Calculated properties

| Formula | Symmetry | Case | Method | Result |
|---|---|---|---|---|
| O12 P2 Si1 Sn5 | Iba2 | - | r²SCAN+rVV10 | volume 16.1 Å³/atom |
| Al2 In1 N4 Sc1 | P4mm | in the ScGaAl$_{2}$N$_{4}$ lattice | GW (G0W0 from PBE) | theoretical band gap 1.47 eV |
| Cu4 Na1 S4 | P$\bar{3}$m1 | wavelength: 633, thickness: 10 | r²SCAN+rVV10, for the best-conducting or the mean polarisation | energy of the lowest plasmon for the best-conducting or the mean polarisation 1.52 eV |
| Al1 Ru2 Ti3 | P4/mmm | - | GGA-PBEsol | formation energy -0.60 eV/atom |
| BN (boron nitride) | F$\bar{4}$3m | biaxially strained by -3% in the (001) plane | GFN1-xTB (tight binding) | energy relative to the unstrained cell 29.64 meV/atom; mean in-plane stress, positive in tension -28.08 GPa |
| Ga1 La1 Ni1 | Pnma | - | r²SCAN | formation energy -0.57 eV/atom |
| CaAlSiH | P3m1 | -3% biaxial strain in the (0001) plane, other dimensions held | GW (G0W0 from PBE) | theoretical smallest direct gap 1.852 eV |
| cubic spinel calcium ferrite | - | - | r²SCAN+U+rVV10 | magnetic moment 0.00 μB/atom |
| Mo1 N3 Ta1 W1 | P3m1 | - | GGA-PBEsol | bulk modulus 377 GPa |
| C1 Ge1 Si2 | P3m1 | (11$\bar{2}$0) face, film 3.4 angstroms in thickness | GGA-PBE | work function 4.58 eV |
| BaLi | Pm-3m | - | GGA-PBEsol | resistivity at 300 K 41.1 μΩ cm |
| Ba1 Mn2 P2 | I4/mmm | (101) face, film 10.8 angstroms in thickness | GGA-PBEsol | magnetic moment 0.75 μB/atom |